{"compound": "Cd2Hg3Se2TeS2", "space_group": "Pm", "system": "at 1.5 GPa", "method": "r2SCAN", "longest Te bond length in the first coordination shell [angstrom]": 2.807, "relative volume variation [%]": -2.817}